DFT results

[r2SCAN] Sr3Ge2B6O16 (P-1), at 600 K: lattice thermal conductivity within one 100 nm grain (a) = 1.9 W/(m K), lattice thermal conductivity within one 100 nm grain (b) = 1.3 W/(m K), lattice thermal conductivity within one 100 nm grain (c) = 2.2 W/(m K)